DFT results

## Hf4Ir4BiSb3 (space group P-43m)
r2SCAN results
calculated density: 13.48 g/cc
average nearest-neighbour interatomic distance: 2.728 Å
lattice parameter along the a axis: 6.328 Å
mean nearest-neighbour (NN) distance of antimony for a coordination number of 4: 2.729 Å
mean nearest-neighbour (NN) distance of bismuth for a coordination number of 4: 2.776 Å